Calculated properties

When V(Ir)^{0} in TaIrSi (space group No. 62) (24-atom supercell, referenced to the pure elements) is calculated with r²SCAN, the E_f is 2.91 eV.